Simulation summary

- In3Se4 [P-3m1, No. 164]: r2SCAN+rVV10, from the optical spectrum free-carrier plasma energy 2.15 eV
- Sc4SiS2 [C2/m]: r2SCAN, from the optical spectrum free-carrier plasma energy 2.77 eV